DFT results

Compound; Symmetry; Theory; Permittivity at 633 nm (ε1); Permittivity at 633 nm (ε2)
AuZnIn; F-43m; r²SCAN; -17; 8.8
Pt₂ZnAl; P4/mmm, No. 123; r²SCAN; -4.9; 9.6
Rh₂CrAl; P4/mmm, No. 123; r²SCAN; 3.3; 21
La₂MgPd; P4/mmm, No. 123; r²SCAN; -2.3; 15